UCo₁₅Ga₁₆ (space group Fm-3m) by r2SCAN meta-GGA => conventional cell volume (128 atoms) 1587 Å³
Fe₂ZrSi₂ (space group I4/mmm) by DFT (PBEsol) => unit cell volume (10 atoms) 134.2 Å³